First-principles data

RbCaMn₂I₈ (rubidium calcium manganese iodide) (space group P-3, No. 147) was studied in r²SCAN+U+rVV10, where its states at Fermi level with spin-orbit coupling equals 0.58 per eV per atom.

Pd₂PtSi (palladium platinum silicide) (space group Fmmm, No. 69) was studied in r²SCAN, where its states at Fermi level with spin-orbit coupling equals 0.19 per eV per atom.

Within r²SCAN, TaAu₃ intermetallic (space group P-6m2, No. 187) is found to have a states at Fermi level with spin-orbit coupling of 0.43 per eV per atom.

Within r²SCAN, Hf₂CoCu intermetallic (space group P2₁/m, No. 11) is found to have a states at Fermi level with spin-orbit coupling of 0.59 per eV per atom and a cohesive energy with spin-orbit coupling of 5.38 eV/atom.

Y₂NiPt₄Ge₃ (yttrium nickel platinum germanide) (space group P-4m2, No. 115) was studied in r²SCAN, where its states at Fermi level with spin-orbit coupling equals 0.65 per eV per atom.

Within r²SCAN, Rb₆HgF₁₂ (rubidium mercury fluoride) (space group R-3, No. 148) is found to have a states at Fermi level with spin-orbit coupling of 0.54 per eV per atom.

Ta2MoAu (space group P4/mmm) was studied in r²SCAN, where its states at Fermi level with spin-orbit coupling equals 0.70 per eV per atom.

Within r²SCAN, ZrTaSi (zirconium tantalum silicide) (space group I4/mmm, No. 139) is found to have a states at Fermi level with spin-orbit coupling of 0.45 per eV per atom and a cohesive energy with spin-orbit coupling of 6.68 eV/atom.

Within r²SCAN, PtAgB (platinum silver boride) (space group R-3m, No. 166) is found to have a states at Fermi level with spin-orbit coupling of 0.10 per eV per atom.

CsRbPo₅ (space group Cm, No. 8) was studied in r²SCAN+rVV10, where its states at Fermi level with spin-orbit coupling equals 0.08 per eV per atom.

Cs₃AgHg₂F₉ (cesium silver mercury fluoride) (space group P-3m1, No. 164) was studied in r²SCAN, where its states at Fermi level with spin-orbit coupling equals 0.14 per eV per atom.

Within r²SCAN, Ca₆Au₃N (calcium gold nitride) (space group P2₁/c, No. 14) is found to have a states at Fermi level with spin-orbit coupling of 0.37 per eV per atom.